DFT results

Formula & Space group & System & Functional & Result \\
\hline
Ge6S3Se2Te & Cm, no. 8 & +2.4% (001) biaxial strain, out-of-plane dimension fixed & PET-OMAD-S (machine-learned potential) & strain energy 8.944 meV atom⁻¹; mean in-plane stress (negative in compression) 2.588 GPa \\
Al2BaO4 & C2, no. 5 & -3.6% uniaxial strain parallel to [001] & PET-OMat-S (machine-learned potential) & strain energy 8.151 meV atom⁻¹; longitudinal stress in uniaxial tension (+) or compression (−) -4.043 GPa \\
ordered Ga0.5Al0.5As0.5Sb0.5 & R3m, no. 160 & -3% (0001) biaxial strain, out-of-plane dimension fixed & r²SCAN & strain energy 23.51 meV atom⁻¹; mean in-plane stress (negative in compression) -5.072 GPa \\
Ti2SrEuO6 & I-42m, no. 121 & -1.5% (001) biaxial strain & MACE-MPA-0 (machine-learned potential) & strain energy 5.234 meV atom⁻¹; mean in-plane stress (negative in compression) -4.647 GPa \\
InCuSSe & I212121, no. 24 & -2.25% uniaxial strain parallel to [001] & WC & strain energy 1.496 meV atom⁻¹; longitudinal stress in uniaxial tension (+) or compression (−) -0.877 GPa \\
In2AlSe3 & P1, no. 1 & +1.2% uniaxial strain parallel to [010] & r²SCAN+D3(BJ) & strain energy 0.836 meV atom⁻¹; longitudinal stress in uniaxial tension (+) or compression (−) 0.812 GPa \\
MgGeN2 & R-3m & +1% uniaxial strain along [1-100] & GGA-PBEsol & strain energy 1.054 meV atom⁻¹; longitudinal stress in uniaxial tension (+) or compression (−) 3.996 GPa \\
CdZn7O8 & P3m1 & -1% biaxial strain in the (11-20) plane & r²SCAN & strain energy 1.337 meV atom⁻¹; mean in-plane stress (negative in compression) -1.758 GPa \\